First-principles data

Formula	Space group	Theory	Result
LiSH	Ama2, #40	DFT (PBEsol)	unit-cell volume 182.2 Å³; number of formula units Z 4
Cu3VS3Te	R3m	LDA+U	unit cell volume (hexagonal axes) 478.1 Å³; number of formula units Z 3; volume per atom 19.92 Å³
Mg2ZnO3	C2/m, #12	DFT (PBE)	unit-cell volume 234.9 Å³; number of atoms in the cell 24
W3Au	Pm-3n, #223	EAM (force field)	unit-cell volume 136.5 Å³; number of formula units Z 2